Calculated properties

tetragonal Ga3GeAs4 (#121) by r2SCAN+rVV10 -> unit cell volume (Z = 2) 373.1 Å³
thoreaulite (SnTa2O6) by r²SCAN -> unit cell volume (Z = 4) 467.0 Å³, volume per atom 12.97 Å³
rhombohedral Bi3V6Sb (#160) by GGA-PBEsol -> cell volume (hexagonal axes) 543.7 Å³, number of formula units Z 3
monoclinic GeSiN2O (#9) by SevenNet-0 (machine-learned potential) -> volume of the conventional unit cell 264.0 Å³, number of formula units Z 4, volume per atom 13.20 Å³
tetragonal ZrLaSb (#129) by r²SCAN -> volume of the conventional unit cell 170.6 Å³, number of atoms in the cell 6
NbW2Mo8 (C2/m) by GGA-PBEsol -> volume of the unit cell 342.4 Å³, number of formula units Z 2
Ti2Nb2CoRu3 (Fmmm) by MACE-MPA-0 (machine-learned potential) -> cell volume (32 atoms) 480.3 Å³
cubic niobium (Nb) (#229) by AM05 -> unit cell volume 35.31 Å³, number of atoms in the cell 2
rhombohedral NbTlF6 (#148) by r²SCAN -> volume of the conventional unit cell (hexagonal axes, Z = 3) 462.2 Å³, volume per atom 19.26 Å³
orthorhombic LaBrI2 (#63) by r2SCAN+D3(BJ) -> unit cell volume (Z = 4) 597.4 Å³
monoclinic Nb2Se3 (#11) by r²SCAN -> cell volume V (10 atoms) 206.5 Å³
polar orthorhombic zirconia by r²SCAN -> conventional cell volume (Z = 4) 136.9 Å³
rhombohedral AuPd2Sr4 (#166) by r²SCAN -> cell volume V (hexagonal axes, 21 atoms) 635.6 Å³
orthorhombic ordered W0.5Mo0.5 (#65) by GGA-PBEsol -> conventional cell volume 62.05 Å³, number of atoms in the cell 4
rutile-type vanadium(II) fluoride by r2SCAN+U -> unit cell volume (6 atoms) 75.06 Å³
orthorhombic Al2PtCo (#26) by HISS -> unit cell volume 105.7 Å³, number of formula units Z 2